Computed values

Ti3Ir2Ge3 [P-62m], (10-10) surface, 18.3 Å film by MACE-MPA-0 (machine-learned potential) -> surface energy 2.0 J m-2
SrTl2 (10-12) [#194] by r2SCAN+rVV10 -> surface energy 0.7 J m-2
NaVCl6 (110) [#15] by r2SCAN+rVV10 (remark: may be polar) -> surface energy 0.2 J m-2
Mg2Ga [P-62m], (10-10) surface, 6.7 Å film by DFT (LDA) (remark: doubtful: it includes the strain energy of another functional's geometry) -> surface energy 0.9 J m-2
La2Pt4Al3 (150) [#64] by DFT (r2SCAN) -> surface energy 1.2 J m-2
Fe4Co (10-10) [#164], t_film = 8.4 Å by MACE-MPA-0 (machine-learned potential) -> surface energy 2.1 J m-2
Hf4CN (01-13) [#164] by DFT (r2SCAN) -> surface energy 1.9 J m-2
Sc6In2O (111) [#225], t_film = 15.4 Å by DFT (PBEsol) -> surface energy 1.4 J m-2
Na6O(SO4)2 [Fm-3m], (111) surface by r2SCAN+rVV10 -> surface energy 0.4 J m-2
Ca6FeN5 [R3c], (01-15) surface by DFT (r2SCAN) -> surface energy 0.9 J m-2
InGaAl2P4 (100) [#121], t_film = 5.6 Å by hybrid DFT (HSE06) -> surface energy 1.0 J m-2
LiV2N3 [Cmcm], (001) surface by DFT (r2SCAN) -> surface energy 0.6 J m-2